First-principles data

monoclinic Cu3Y2AlO6 in #12
functional: PBEsol
remark: doubtful: the cell and its end members may not have kept one structure
mixing energy relative to CuAlO2 and CuYO2 in the R-3m structure: 66.05 meV atom⁻¹